DFT results

r2SCAN+rVV10 run on CsMnBr3 [P63/mmc] (remark: not the ground state) finished: unit-cell volume = 318.2 Å³, number of formula units Z = 2, volume per atom = 31.82 Å³
HSE06+D3 run on Na2SeS4 [P21/c] finished: unit cell volume (28 atoms) = 617.4 Å³, volume per atom = 22.05 Å³
DFT-r2SCAN run on TbRhGe2 [Immm] finished: volume of the conventional unit cell (32 atoms) = 602.6 Å³
DFT-PBEsol run on B4N2AsP [P1] finished: conventional cell volume (8 atoms) = 80.99 Å³
DFT-r2SCAN run on Li3YBi2 [P-3m1] finished: volume of the unit cell (Z = 1) = 136.4 Å³
DFT-r2SCAN run on K5HF4 [R-3m] finished: unit cell volume (hexagonal axes) = 580.4 Å³, number of atoms in the cell = 30
DFT-PBEsol run on TaWN2 [P-6m2] finished: unit cell volume = 41.32 Å³, number of formula units Z = 1, volume per atom = 10.33 Å³
DFT-r2SCAN run on GaCr(BO3)2 [R-3] finished: volume of the unit cell (hexagonal axes, 30 atoms) = 258.3 Å³